DFT results

According to r²SCAN, Zr₅AlSb₃ [No. 193] has an ωp of 2.27 eV, a Fermi-surface rms average of vF of 2.98 ×10⁵ m/s, an electrical resistivity times electron MFP of 32.1 ×10⁻¹⁶ Ω m², a lowest Drude plasma frequency of 2.12 eV, a maximum Drude plasma frequency of 2.53 eV and a resistivity × MFP along the best axis of 28.9 ×10⁻¹⁶ Ω m². At the HSE06 level, BaYPt₂ [No. 123] shows a D(E) averaged from about 0.2 eV below to about 0.2 eV above EF of 0.349 states/eV per atom, a ⟨vF⟩ of 6.888 10⁵ m/s, a G_VRH of 27.05 GPa, a Hill-averaged Young's modulus of 71.61 GPa, an elastic tensor component C11 of 113.8 GPa and an elastic tensor component C12 of 46.61 GPa. According to r²SCAN+rVV10, FrSbCl₄ [No. 12] has a n(Sb 5s) per atom summed over filled states of 1.9, a Sb 5s-band center vs. VBM (occupied states) of -6.91 eV, a n(Sb 5p) per atom summed over filled states of 2.0, a n(Cl 3p) per atom summed over filled states of 5.5 and a Cl 3p-band center vs. VBM (occupied states) of -1.91 eV. According to r²SCAN, SrCu2In3 [P6/mmm] has an ωp of 5.82 eV, a Fermi-surface rms average of vF of 9.77 ×10⁵ m/s, an electrical resistivity times electron MFP of 14.8 ×10⁻¹⁶ Ω m², a lowest Drude plasma frequency of 5.80 eV, a maximum Drude plasma frequency of 5.88 eV and a resistivity × MFP along the best axis of 14.4 ×10⁻¹⁶ Ω m².